First-principles data

1. monoclinic BaGaO5Sb (C2/c, #15): r²SCAN CBM effective mass 0.35 m_0
2. hexagonal Co (10-10) with a CuTe (001) overlayer: r2SCAN+rVV10 work of separation (WoS) 1.48 J m-2, shortest interfacial contact distance 2.60 Å, contact potential difference 0.00 eV
3. La3BiNSe (P21/m): r2SCAN+rVV10 mean atoms-in-molecules (AIM) basin volume for La 26.9 Å^3, mean atoms-in-molecules (AIM) basin volume for Bi 52.6 Å^3, mean atoms-in-molecules (AIM) basin volume for N 17.1 Å^3, mean atoms-in-molecules (AIM) basin volume for Se 35.8 Å^3
4. cubic Br2Hg3Te2 (I2_13, #199), p-type carriers: r2SCAN+SOC max. power factor/τ (T = 300 K) 27 ×10¹⁰ W/(m K² s), max. power factor/τ (T = 600 K) 41 ×10¹⁰ W/(m K² s), max. power factor/τ (T = 900 K) 45 ×10¹⁰ W/(m K² s)
5. F-43m AlAs(111)A on Pnma BiF3(101): r2SCAN+rVV10 work of separation (WoS) 1.45 J m-2, shortest interfacial contact distance 1.72 Å, interface dipole Δ 0.10 eV
6. MoSn3S6Se2 (C2/m): PBEsol E_f -0.39 eV atom⁻¹
7. rhombohedral PdPtSr6 (R-3, #148): r²SCAN bulk modulus B_0 19 GPa
8. tetragonal Cu2Pd5Sb (I4/mmm, #139): PET-OMat-S (machine-learned potential) mean atomic volume 15.1 Å³/atom
9. SnNb5Se8 (C2/m), (31-3) surface, ending in Nb (out of NbSe2) over Se, Se, 2 Se (out of NbSe2) and SnNb3: r²SCAN isotropic surface stress f (tensile positive) 0.3 N/m
10. wurtzite AlN (P63mc), Mg on Al's site next to interstitial H: HSE06 binding energy for (Mg_Al-H_i)⁺ from Mg_Al⁰ + H_i⁺ (positive = bound) 0.59 eV, binding energy for (Mg_Al-H_i)⁰ from Mg_Al⁻ + H_i⁺ (positive = bound) 1.15 eV, binding energy for (Mg_Al-H_i)²⁻ from Mg_Al⁻ + H_i⁻ (positive = bound) -0.41 eV
11. Hf2N2Se (P63/mmc), +1.5% biaxial strain in the (0001) plane: LDA strain-induced change in total energy 7.351 meV atom⁻¹, mean in-plane normal stress in the tension-positive convention 5.409 GPa
12. zinc blende ZnTe: HSE06 with spin-orbit coupling where it matters, averaged at 300 K, over all directions HSE06 mean hole effective mass m_h* 0.46 m_0; vs measured: hole mass = 0.6 m_e (zinc blende, single value)
13. monoclinic SSe2 (C2, #5), Va_Se center, growth conditions most conducive to defect formation: r2SCAN+rVV10 with HSE06 band edges (remark: From another starting structure this defect rearranged the whole cell, so a lower form exists, its energies are upper limits, and its levels may be wrong) E_form (E_F at midgap) 1.12 eV
14. tetragonal PRu2Zn2 (P4/mbm, #127): r²SCAN absorption cross section per unit volume of a small sphere in water from 400 to 700 nm 16 μm²/μm³, absorption cross section per unit volume of a small sphere in water from 700 to 1350 nm 3.5 μm²/μm³
15. Zr3N4 (Pnma): r2SCAN's bands fitted to HSE06's (with spin-orbit coupling) E_CBM − E_VBM of the bands used (HSE06+SOC) 2.00 eV
16. tetragonal InLa5S4 (I4/m, #87): r2SCAN+rVV10 absorptive part of the interband relative permittivity at 3 eV 4.2, absorptive part of the interband relative permittivity at 5 eV 4.3
17. orthorhombic PTaTi (Pnma, #62): r²SCAN V_zz at the Ti nucleus -1.26 ×10²¹ V/m², (V_xx − V_yy)/V_zz at the Ti site 0.70, size of the Ti NMR quadrupolar coupling C_Q 7.55 MHz, frequency of the uppermost Ti NQR line 1.53 MHz, V_zz at the Ta nucleus -10.7 ×10²¹ V/m², (V_xx − V_yy)/V_zz at the Ta site 0.33
18. orthorhombic AsCsSe2 (Pbca, #61), P_Se center, Wyckoff 8c, x = 0.02, y = 0.63, z = 0.72: r2SCAN+rVV10 with HSE06 band edges (remark: further charges may be stable) ZPL energy for electron capture by the 0 charge state 1.06 eV, lattice relaxation energy for electron capture by the 0 charge state 0.45 eV, average phonon energy ⟨ħω⟩ for electron trapping at a defect of charge 0 17 meV, lower bound on the HR factor for electron capture at charge 0 26.8, classical electron capture barrier for charge state 0 0.20 eV, vertical emission energy for radiative electron capture by the 0 state 0.60 eV
19. monoclinic scandium disilicide (C2/m, #12): r²SCAN elastic stiffness C44 50.7 GPa, elastic stiffness C55 63.5 GPa, elastic stiffness C66 77.2 GPa, elastic stiffness C15 -11.8 GPa, elastic stiffness C25 0.6 GPa, elastic stiffness C35 -23.5 GPa
20. tetragonal GaMn3Ti4 (P4/mmm, #123): r²SCAN real relative permittivity (n² − k²) at 633 nm 10, ε_2 at 633 nm 27
21. BaLaMn2O6 (P4/mmm): r2SCAN+U absorption cross section per unit volume of a small sphere in water from 400 to 700 nm 14 μm²/μm³, absorption cross section per unit volume of a small sphere in water from 700 to 1350 nm 23 μm²/μm³
22. Ce2Pd4CuGa3 (P-4m2): r²SCAN calculated band gap E_g 0.00 eV
23. NaAcMo2O8 (I-4): HSE06 calculated direct band gap 5.17 eV, bandgap calculated with spin–orbit coupling (SOC) 5.15 eV, calculated spin-orbit-corrected direct band-gap energy 5.15 eV
24. orthorhombic CuMnNiO4 (Imma, #74): r2SCAN+U V_zz at the Cu nucleus -22.3 ×10²¹ V/m², (V_xx − V_yy)/V_zz at the Cu site 0.12, size of the Cu NMR quadrupolar coupling C_Q 119 MHz, frequency of the uppermost Cu NQR line 59.4 MHz, V_zz at the Ni nucleus 2.72 ×10²¹ V/m², (V_xx − V_yy)/V_zz at the Ni site 0.30
25. olivine-type Mg2S4Si, Si_i center: r2SCAN with HSE06 band edges full width at half maximum of the emission band at 300 K for electron capture at charge +1 0.45 eV
26. monoclinic PSe5W (C2/c, #15): PET-MAD-S 1.6 (machine-learned potential) lowest Γ-point phonon frequency excluding acoustic modes (imaginary reported as negative) 51.49 1/cm
27. monoclinic HfNZr2 (C2, #5), ε_[100] = -1%, uniaxial: r²SCAN largest Hf–ligand distance in the first coordination shell 2.237 Å, mean ε_trans 0.308 %
28. trigonal Br6HgPaPb (P-31c, #163): r2SCAN+rVV10 energy above hull (E_hull) 92 meV atom⁻¹, E_coh 3.37 eV atom⁻¹, mass density 5.15 g cm⁻³, heat of formation with spin-orbit effects included -1.154 eV atom⁻¹
29. B11 TiAg (P4/nmm), Hf substituting for Ti, 1 in 16: r²SCAN a 2.911 Å, c 8.166 Å, average distance from the impurity site to the 12 nearest atoms 2.918 Å, change in cell volume per atom 0.995 %
30. Cu (100) with a LaCd (100) overlayer: r2SCAN+rVV10 work of separation (WoS) 2.40 J m-2, shortest interfacial contact distance 2.78 Å, contact potential difference -1.83 eV
31. orthorhombic Cu14MnSi (Amm2, #38): r²SCAN E_f -0.02 eV atom⁻¹
32. AlPO4 (0001) with a hexagonal C (0001) overlayer: r2SCAN+rVV10 shortest interfacial contact distance 3.07 Å, interface dipole Δ -0.08 eV